DFT results

[r2SCAN+rVV10 with HSE06 band edges] InSb2S4Cl (C2/m), In vacancy, in the growth that favours it most (remark: further charges may be stable): charge-state +3 formation energy (E_F at the VB maximum) = -0.29 eV, charge-state +2 formation energy (E_F at the VB maximum) = -0.04 eV, charge-state +1 formation energy (E_F at the VB maximum) = 0.67 eV, charge-state 0 formation energy (E_F at the VB maximum) = 2.26 eV, charge-state -1 formation energy (E_F at the VB maximum) = 2.79 eV, charge-state -3 formation energy (E_F at the VB maximum) = 4.76 eV
[r2SCAN+rVV10 with HSE06 band edges] Ge3SeS2 (#11), nitrogen-on-selenium substitution, in the growth that favours it most: charge-state 0 formation energy (E_F at the VB maximum) = 1.60 eV, charge-state -1 formation energy (E_F at the VB maximum) = 1.62 eV
[r2SCAN with HSE06 band edges] ordered Al2CSe0.5S0.5 (#82), silicon-on-aluminum substitution, in the growth that favours it most: charge-state +1 formation energy (E_F at the VB maximum) = -0.65 eV, charge-state 0 formation energy (E_F at the VB maximum) = 1.59 eV
[r2SCAN with HSE06 band edges] SrY2O4 (#227), oxygen self-interstitial, in the growth that favours it most: charge-state 0 formation energy (E_F at the VB maximum) = 1.59 eV, charge-state -1 formation energy (E_F at the VB maximum) = 3.96 eV, charge-state -2 formation energy (E_F at the VB maximum) = 6.90 eV
[r2SCAN+rVV10 with HSE06 band edges] C16H12N2O8 (#2), missing hydrogen atom, site 2i at 0.24 0.62 0.99, in equilibrium with the phases into which the crystal would decompose: charge-state +1 formation energy (E_F at the VB maximum) = -0.64 eV, charge-state 0 formation energy (E_F at the VB maximum) = 1.46 eV
[r2SCAN+rVV10 with HSE06 band edges] CsLiHgTe2 (#119), nitrogen-on-tellurium substitution, in the growth that favours it most: charge-state +1 formation energy (E_F at the VB maximum) = 4.32 eV, charge-state 0 formation energy (E_F at the VB maximum) = 4.12 eV, charge-state -1 formation energy (E_F at the VB maximum) = 5.08 eV
[r2SCAN with HSE06 band edges] CaZn(CO3)2 (#148), aluminum-on-zinc substitution, in the growth that favours it most (remark: further charges may be stable): charge-state +1 formation energy (E_F at the VB maximum) = -2.82 eV, charge-state -1 formation energy (E_F at the VB maximum) = 7.88 eV
[r2SCAN+rVV10 with HSE06 band edges] TiSnO3 (#11), missing titanium atom, in the growth that favours it most (remark: further charges may be stable): charge-state +1 formation energy (E_F at the VB maximum) = 2.71 eV, charge-state 0 formation energy (E_F at the VB maximum) = 3.10 eV, charge-state -1 formation energy (E_F at the VB maximum) = 3.95 eV, charge-state -2 formation energy (E_F at the VB maximum) = 4.51 eV, charge-state -4 formation energy (E_F at the VB maximum) = 8.85 eV
[r2SCAN with HSE06 band edges] YCuTeS (P21/c), S on Te's site, in the growth that favours it most: charge-state 0 formation energy (E_F at the VB maximum) = 0.44 eV
[r2SCAN with HSE06 band edges] breyite (CaSiO3) (P-1), Er on Ca's site, site 2i at 0.24 0.26 0.0, in the growth that favours it most (remark: further charges may be stable): charge-state +1 formation energy (E_F at the VB maximum) = -4.03 eV, charge-state -1 formation energy (E_F at the VB maximum) = 7.89 eV
[r2SCAN with HSE06 band edges] GaO (#92), missing oxygen atom, in the growth that favours it most: charge-state +2 formation energy (E_F at the VB maximum) = -1.69 eV, charge-state +1 formation energy (E_F at the VB maximum) = -0.03 eV, charge-state 0 formation energy (E_F at the VB maximum) = 1.14 eV, charge-state -1 formation energy (E_F at the VB maximum) = 4.91 eV, charge-state -2 formation energy (E_F at the VB maximum) = 9.04 eV, charge-state -3 formation energy (E_F at the VB maximum) = 14.21 eV
[r2SCAN+rVV10 with HSE06 band edges] ordered W0.5Mo0.5S2 (#35), rhenium-on-molybdenum substitution, in the growth that favours it most: charge-state +1 formation energy (E_F at the VB maximum) = -0.04 eV, charge-state 0 formation energy (E_F at the VB maximum) = 1.23 eV
[r2SCAN+rVV10 with HSE06 band edges] PtOF2 (#29), nitrogen-on-oxygen substitution, in equilibrium with the phases into which the crystal would decompose: charge-state 0 formation energy (E_F at the VB maximum) = 2.06 eV, charge-state -1 formation energy (E_F at the VB maximum) = 4.56 eV
[r2SCAN with HSE06 band edges] MgCuP (#62), hydrogen in an interstitial position, in the growth that favours it most: charge-state +1 formation energy (E_F at the VB maximum) = 1.70 eV, charge-state 0 formation energy (E_F at the VB maximum) = 2.19 eV, charge-state -1 formation energy (E_F at the VB maximum) = 2.80 eV
[r2SCAN with HSE06 band edges] Cu3SbS4 (#31), silicon-on-antimony substitution, in the growth that favours it most (remark: further charges may be stable): charge-state -1 formation energy (E_F at the VB maximum) = 0.35 eV
[r2SCAN+rVV10 with HSE06 band edges] stibnite (Sb2S3), phosphorus-on-sulfur substitution, site 4c at 0.38 0.25 0.56, in the growth that favours it most: charge-state +3 formation energy (E_F at the VB maximum) = -1.40 eV, charge-state +2 formation energy (E_F at the VB maximum) = -0.12 eV, charge-state +1 formation energy (E_F at the VB maximum) = -0.05 eV, charge-state 0 formation energy (E_F at the VB maximum) = 1.19 eV, charge-state -1 formation energy (E_F at the VB maximum) = 1.62 eV
[r2SCAN with HSE06 band edges] MgGe2O5 (P-1), Al on Mg's site, in the growth that favours it most: charge-state +1 formation energy (E_F at the VB maximum) = -2.42 eV, charge-state 0 formation energy (E_F at the VB maximum) = 2.21 eV, charge-state -1 formation energy (E_F at the VB maximum) = 7.28 eV
[r2SCAN with HSE06 band edges] Cd2SnSiP4 (I-4), Li on Cd's site, site 2c at 0 0.5 0.25, in the growth that favours it most: charge-state +1 formation energy (E_F at the VB maximum) = 1.69 eV, charge-state 0 formation energy (E_F at the VB maximum) = 1.23 eV, charge-state -1 formation energy (E_F at the VB maximum) = 1.26 eV
[r2SCAN with HSE06 band edges] La3ONS2 (#12), missing sulfur atom, site 4i at 0.37 0 0.52, in the growth that favours it most (remark: further charges may be stable): charge-state +2 formation energy (E_F at the VB maximum) = -3.34 eV, charge-state +1 formation energy (E_F at the VB maximum) = -1.61 eV, charge-state 0 formation energy (E_F at the VB maximum) = 1.07 eV
[r2SCAN with HSE06 band edges] Li2Mg2(SO4)3 (#60), chlorine-on-oxygen substitution, site 8d at 0.06 0.45 0.64, in the growth that favours it most: charge-state +1 formation energy (E_F at the VB maximum) = -0.79 eV, charge-state 0 formation energy (E_F at the VB maximum) = 2.02 eV, charge-state -1 formation energy (E_F at the VB maximum) = 5.96 eV
[r2SCAN with HSE06 band edges] BaBi2B4O10 (P21/c), interstitial H, in the growth that favours it most: charge-state +1 formation energy (E_F at the VB maximum) = -1.35 eV, charge-state 0 formation energy (E_F at the VB maximum) = 2.41 eV, charge-state -1 formation energy (E_F at the VB maximum) = 4.88 eV
[r2SCAN with HSE06 band edges] Ba3W2O9 (#166), missing oxygen atom, site 18h at 0.16 0.84 0.56, in the growth that favours it most (remark: further charges may be stable; By its imaginary polar vibration the perfect crystal would distort at 0 K, and these numbers are for the undistorted form): charge-state +2 formation energy (E_F at the VB maximum) = -5.35 eV, charge-state +1 formation energy (E_F at the VB maximum) = -1.89 eV, charge-state 0 formation energy (E_F at the VB maximum) = 2.12 eV
[r2SCAN+rVV10 with HSE06 band edges] C8H14ClGaN6S2 (P-1), Cl vacancy, in equilibrium with the phases into which the crystal would decompose: charge-state +1 formation energy (E_F at the VB maximum) = -0.21 eV, charge-state 0 formation energy (E_F at the VB maximum) = 1.02 eV, charge-state -1 formation energy (E_F at the VB maximum) = 3.36 eV
[r2SCAN with HSE06 band edges] ZnInPS (R3m), N on S's site, in the growth that favours it most: charge-state 0 formation energy (E_F at the VB maximum) = 2.41 eV, charge-state -1 formation energy (E_F at the VB maximum) = 2.46 eV